DFT results

* tetragonal Nb₃Ru₄Cu (No. 139), -1.2% biaxial strain in the (001) plane: PBEsol DOS near E_F (about ±0.2 eV) 0.330 states/eV per atom, ΔE vs. the undeformed cell 4.926 meV/atom, mean in-plane normal stress in the tension-positive convention -4.465 GPa
* orthorhombic Cr₃Ni (No. 65): r²SCAN closest Cr–Ni contact distance 2.47 Å, d_NN(Cr–Cr) 2.52 Å
* tetragonal PdCu₃Au₄ (No. 123): derived from VASP (r2SCAN) and from the RPA on formation and cohesion (on r2SCAN's orbitals) absolute difference between the RPA and DFT formation energies 0.022 eV/atom
* trigonal TiWP₂ (No. 164): SOGGA V/N 14 Å3/atom